DFT results

| Crystal | Space group | Method | ΔEf [eV/atom] |
|---|---|---|---|
| Y6ZnAl | I4/mmm | DFT (r2SCAN) | -0.18 |